Computed values

At the r2SCAN+rVV10 level, CaMg2N2(0001) (P-3m1) with a TiSi2(001) (Fddd) overlayer shows a shortest distance across the interface of 1.91 Å and a dipole-induced potential shift at the interface of 1.83 eV.

According to r2SCAN+rVV10, Rb2S5(001) (P212121) with a LaPd3(100) (Pm-3m) overlayer has a shortest distance across the interface of 2.29 Å and a dipole-induced potential shift at the interface of -0.49 eV.

According to r2SCAN+rVV10, SrMg2Bi2(0001) (P-3m1) with an Au(111) (Fm-3m) overlayer has a shortest distance across the interface of 2.69 Å and a dipole-induced potential shift at the interface of 1.77 eV.

At the r2SCAN+rVV10 level, MgSb2O6(001) (P42/mnm) with a K(100) (Im-3m) overlayer shows a shortest distance across the interface of 2.48 Å and a dipole-induced potential shift at the interface of -2.67 eV.

At the r2SCAN+rVV10 level, GeO2(100) (P42/mnm) with a Fe(100) (Im-3m) overlayer shows a shortest distance across the interface of 1.94 Å and a dipole-induced potential shift at the interface of -1.87 eV.

At the r2SCAN+rVV10 level, Al4SiC4(10-10) (P63mc) with a W(110) (Im-3m) overlayer shows a shortest distance across the interface of 2.14 Å and a dipole-induced potential shift at the interface of 1.13 eV.

According to r2SCAN+rVV10, CaAgAs(10-10) (P-62m) with a Nb(110) (Im-3m) overlayer, coincidence cell 2 has a shortest distance across the interface of 2.58 Å and a dipole-induced potential shift at the interface of 1.12 eV.

According to r2SCAN+rVV10, P21/m TaSe3(10-1) on Fm-3m SrF2(111) has a shortest distance across the interface of 3.13 Å and a dipole-induced potential shift at the interface of -0.13 eV.

According to r2SCAN+rVV10, GeSb2Te4(0001) (R-3m) with a Sb2Te(0001) (P-3m1) overlayer has a shortest distance across the interface of 3.54 Å.

According to r2SCAN+rVV10, Cmcm ZrSi2(010) on C2/m As2Te3(201) has a shortest distance across the interface of 2.57 Å and a dipole-induced potential shift at the interface of -1.16 eV.

At the r2SCAN+rVV10 level, YTaO4(11-1) (P2/c) with a Ni(100) (Fm-3m) overlayer shows a shortest distance across the interface of 1.93 Å and a dipole-induced potential shift at the interface of 0.82 eV.

According to r2SCAN+rVV10, KPrTe2(0001) (R-3m) with a Sn(110) (I41/amd) overlayer has a shortest distance across the interface of 3.65 Å and a dipole-induced potential shift at the interface of 2.06 eV.

According to r2SCAN+rVV10, AlTaO4(010) (Pbcn) with a Mo5Si3(110) (I4/mcm) overlayer has a shortest distance across the interface of 1.93 Å and a dipole-induced potential shift at the interface of 1.27 eV.

At the r2SCAN+rVV10 level, InSe(0001) (R3m) with an YPt3(100) (Pm-3m) overlayer shows a shortest distance across the interface of 2.43 Å and a dipole-induced potential shift at the interface of -0.992 eV.

According to r2SCAN+rVV10, CaO(100) (Fm-3m) with a Ta3B2(110) (P4/mbm) overlayer has a shortest distance across the interface of 2.05 Å and a dipole-induced potential shift at the interface of 3.67 eV.

At the r2SCAN+rVV10 level, MgPSe3(0001) (R-3) with a NbPd3(112) (I4/mmm) overlayer shows a shortest distance across the interface of 2.30 Å and a dipole-induced potential shift at the interface of -0.15 eV.